DFT results

1. MgAlIn2 [I-4m2], -3% biaxial strain in the (001) plane: TM (remark: doubtful) strain energy 7.993 meV/atom
2. MnSi2 [P4/mmm]: DFT (r2SCAN) mass density 4.81 g/cm^3; vs measured: MnSi2 (phase not stated): density = 5.24 g/cm³ (286 K)